DFT results

hybrid DFT (HSE06) run on a-O66.67Si33.33, Si-on-O antisite defect (Si_O), mean across sites (remark: this method failed its lab check; a learned potential made the glass; HSE06 spreads holes too much in silica) finished: defect U_eff, charge state +1 = 0.85 eV, defect U_eff, charge state 0 = 2.43 eV, defect U_eff, charge state -1 = 0.96 eV
hybrid DFT (HSE06) run on a-O60Al40, As atom occupying an Al site (As_Al), mean across sites (remark: this method failed its lab check; a learned potential made the glass) finished: defect U_eff, charge state +1 = -0.72 eV, defect U_eff, charge state 0 = 2.80 eV